Computed values

Sr8AuAs5 (I-4), neutral antisite gold on the arsenic sublattice (Au_As) (site 1 of 2), 28-atom cell, from the pure elements | r2SCAN+rVV10 (remark: doubtful: it includes the strain energy of another functional's geometry) | formation energy E_f 2.37 eV